First-principles data

[r²SCAN with HSE06 band edges] HfTiO4 (space group P2/c), Al on Hf's site (remark: further charges may be stable): luminescence band width at 300 K for capture of an electron by the defect with charge 0 = 0.69 eV
[r2SCAN meta-GGA] Sc3RuRh2Al3 (space group P-62m, hexagonal): N_3d(E_F) of Sc in states/(eV·Sc atom) = 0.85, N_4d(E_F) of Ru in states/(eV·Ru atom) = 0.52, N_4d(E_F) of Rh in states/(eV·Rh atom) = 0.48, N_3p(E_F) of Al in states/(eV·Al atom) = 0.65
[r2SCAN meta-GGA] Ti5TaRu6 (space group Immm) (remark: metallic, and in good metals electrons carry most of the heat): K/G = 1.97, longitudinal acoustic velocity = 6.41 km/s, transverse acoustic velocity = 3.52 km/s, mean sound velocity v_m = 3.93 km/s, characteristic Debye temperature Θ = 478 K, minimum phonon thermal conductivity = 1.3 W/(m K)
[r²SCAN+rVV10] CoSn6IrF6 (space group R-3, rhombohedral): ¹¹⁹Sn QS = 5.60 mm/s
[r²SCAN+rVV10] Bi-IV (space group Cmce): calculated density = 10.9 g/cc; vs measured: Bi (R-3m): density 9.747 g/cm³ (at STP)
[DFT (PBEsol)] CaB2HfO6 (space group R-3c, rhombohedral), -3.6% biaxial strain in the (0001) plane, other dimensions held: min. optical phonon freq. at Γ (imag. as negative) = 15.79 cm^-1, relative permittivity ε_r (electronic contribution, averaged over directions) = 3.478, n_∞ (orientational average) = 1.865, double refraction (n_e − n_o) = -0.103
[r2SCAN meta-GGA] β″-MgAl3: formation energy per atom = 0.01 eV/atom
[r2SCAN meta-GGA] Y2MnNi9 (space group P4/mmm, tetragonal): formation energy per atom = -0.13 eV/atom
[r²SCAN+rVV10] P63/mmc ScTe(10-10) on P-1 HfZrO4(110) [baddeleyite (110)]: closest atomic contact across the interface = 2.03 Å, interfacial dipole energy = 1.32 eV
[r2SCAN meta-GGA] GaAl4AsSb4 (space group Imm2, orthorhombic), at 3 GPa: average volume per atom = 26.8 A^3/atom
[r²SCAN+rVV10] Bi2Sn3Te6 (space group R-3m): shear modulus G = 23.4 GPa, modulus of elasticity in tension = 57.7 GPa, negative ratio of transverse to axial strain = 0.23, calculated density = 7.00 g/cc, B = 35.2 GPa, universal anisotropy index A^U = 1.8
[DFT (PBEsol)] Sc6MnGa5(001) (space group Immm, orthorhombic), 20.8 Å film: electron work function = 4.01 eV
[r²SCAN+U] NiV2(PO4)3 (space group P-1, triclinic): stiffness coefficient c45 = -8.0 GPa, stiffness coefficient c46 = 1.4 GPa, stiffness coefficient c56 = 3.8 GPa
[DFT (PBEsol)] SmCo2Ge2 (space group I4/mmm, tetragonal): average volume per atom = 15.7 A^3/atom
[r2SCAN meta-GGA] ScVPd14 (space group P4/mmm, tetragonal): local magnetic moment on V = 1.63 Bohr magnetons
[r2SCAN meta-GGA] SrIn4Ga3 (space group P4/mmm, tetragonal): ħω_p (intraband, unscreened) = 5.44 eV, minimum unscreened plasma energy over polarizations = 3.16 eV, lowest volume plasmon energy E_p = 11.67 eV, LSPR quality factor −ε′/ε″ (λ = 633 nm) = 0.09, solar absorptance at zero transmittance = 31 %, VLT (10 nm film) = 14 %
[DFT (PBEsol)] ZrPt5Al(113) (space group P4/mmm, tetragonal): surface energy γ = 2.16 J m-2
[r²SCAN's bands fitted to HSE06's (with spin-orbit coupling)] Li2GeTe3 (space group Cmc2_1, orthorhombic): input bandgap (HSE06+SOC) = 1.28 eV
[LAK] K5LiSbAs (space group R3m, rhombohedral): computed electronic band gap = 1.02 eV
[r2SCAN meta-GGA] Tl4SrU3O12 (space group Im-3m, cubic): energy above the ground-state hull = 7 meV per atom, crystal binding energy relative to isolated atoms = 5.65 eV/atom, calculated density = 8.94 g/cc, heat of formation with spin-orbit effects included = -2.615 eV/atom
[r²SCAN+rVV10] Ba2SnGeTe5 (space group Cmc2_1, orthorhombic): computed E_g (with SOC) = 0.00 eV
[r²SCAN+rVV10] Rb2La2PaSe6 (space group C2/m, monoclinic): 5f orbital population per Pa atom (occupied states) = 1.8, DOS-weighted average of E − E_VBM over occupied Pa 5f states = -1.02 eV, 4p orbital population per Se atom (occupied states) = 4.7, DOS-weighted average of E − E_VBM over occupied Se 4p states = -2.87 eV
[r²SCAN+rVV10] Na2Cr2VTe6 (space group C2/m, monoclinic): magnetisation μ_0M = 0.29 T, Fermi-level spin polarization = 59 %
[r2SCAN meta-GGA] Sc2Pd3PtGa2(012) (space group Pmc2_1, orthorhombic): surface energy γ = 1.42 J m-2